DFT results

At the BLYP level, tetragonal HfGeO4 [P-4m2, No. 115] shows a cell volume of 69.06 Å³ and a number of formula units Z of 1. At the DFT-r2SCAN level, orthorhombic TaMo2N5 [Pca21, No. 29] shows a cell volume (32 atoms) of 357.8 Å³ and a volume per atom of 11.18 Å³. According to DFT-r2SCAN, rhombohedral Mg2BiSbO6 [R-3, No. 148] has a cell volume (hexagonal axes, Z = 3) of 394.8 Å³. At the DFT (LDA) level, cubic CeRh3B [Pm-3m, No. 221] shows a cell volume of 71.88 Å³, a number of atoms in the cell of 5 and a volume per atom of 14.38 Å³. According to PET-OMat-S (machine-learned potential), monoclinic NbCr3C2N2 [C2/m, No. 12] has a cell volume (Z = 2) of 146.7 Å³. According to vdW-DF, monoclinic ZnWO4 has a cell volume of 142.0 Å³ and a number of formula units Z of 2. At the DFT-r2SCAN level, Cs2SeF2Cl4 [I4/mmm] shows a cell volume of 523.1 Å³ and a number of atoms in the cell of 18. At the SevenNet-0 (machine-learned potential) level, tetragonal CdPbS2 [P4/mmm, No. 123] shows a cell volume (Z = 1) of 96.46 Å³ and a volume per atom of 24.12 Å³. At the PET-OMAD-S (machine-learned potential) level, CsBaClI2 [Pmmm] shows a cell volume of 242.9 Å³ and a number of atoms in the cell of 5. At the MACE-MPA-0 (machine-learned potential) level, orthorhombic CoAuSn8 [C222, No. 21] shows a cell volume (20 atoms) of 484.9 Å³. According to DFT-r2SCAN, monoclinic Ca3Pd2Ga4 [C2/m, No. 12] has a cell volume of 387.5 Å³, a number of formula units Z of 2 and a volume per atom of 21.53 Å³. At the DFT-r2SCAN level, trigonal CaLa2In3 [P-3m1, No. 164] shows a cell volume of 362.3 Å³ and a number of atoms in the cell of 12. According to BLYP, orthorhombic NaLi2O9 [Imm2, No. 44] has a cell volume of 275.7 Å³ and a number of formula units Z of 2. According to BEEF-vdW, monoclinic Ca5In [C2/m, No. 12] has a cell volume of 459.3 Å³ and a number of formula units Z of 2. According to DFT-r2SCAN, cubic WGa12 [Im-3, No. 204] (remark: doubtful) has a cell volume (26 atoms) of 463.5 Å³. According to DFT-r2SCAN, rhombohedral BaY2TiO6 [R3, No. 146] has a cell volume (hexagonal axes, 240 atoms) of 3283 Å³. According to DFT-r2SCAN, trigonal BiNb6Te8 [P-3, No. 147] has a cell volume (Z = 1) of 367.7 Å³. According to PBE+U, trigonal Ag2CrF6 [P-3m1, No. 164] has a cell volume of 398.2 Å³ and a number of atoms in the cell of 27. At the DFT-r2SCAN level, orthorhombic AgNbO3 [Pbcm, No. 57] shows a cell volume of 489.6 Å³, a number of atoms in the cell of 40 and a volume per atom of 12.24 Å³. According to r2SCAN+SOC, tetragonal Zr4PdLi [P4/mmm, No. 123] has a cell volume (6 atoms) of 124.0 Å³ and a volume per atom of 20.67 Å³. According to DFT-r2SCAN, half-Heusler ScPtSb has a cell volume of 256.2 Å³ and a number of atoms in the cell of 12. According to DFT-r2SCAN, In3Ga2Te5 [C2/m] has a cell volume of 567.8 Å³ and a number of formula units Z of 2. At the r2SCAN+rVV10 level, trigonal Ca2SCl2 [P-3m1, No. 164] shows a cell volume of 127.2 Å³ and a number of atoms in the cell of 5. According to DFT-r2SCAN, LaScZn4 [P6/mmm] has a cell volume (Z = 1) of 120.9 Å³. According to DFT-r2SCAN, CuHg2InS4 [Pmn21] has a cell volume of 376.5 Å³ and a number of formula units Z of 2. According to DFT-r2SCAN, monoclinic Ag2PbO2 [C2/c, No. 15] has a cell volume of 353.6 Å³, a number of formula units Z of 4 and a volume per atom of 17.68 Å³. According to DFT-PBEsol, tetragonal La3PtTe2 [I4/mmm, No. 139] has a cell volume of 370.5 Å³ and a number of atoms in the cell of 12. According to r2SCAN+rVV10, monoclinic K2CaSc2S5 [P21/m, No. 11] has a cell volume of 458.0 Å³ and a number of formula units Z of 2. At the MS2 level, monoclinic Cs2Y2S3O [Pm, No. 6] shows a cell volume (8 atoms) of 214.5 Å³. According to MS2, L12 Ni3Ge [Pm-3m] has a cell volume (4 atoms) of 43.56 Å³. At the DFT-r2SCAN level, orthorhombic YCo5P3 [Pnma, No. 62] shows a cell volume (36 atoms) of 433.8 Å³. At the r2SCAN+rVV10 level, Sr2La2MgTi3O12 [P1] shows a cell volume (Z = 1) of 239.2 Å³ and a volume per atom of 11.96 Å³.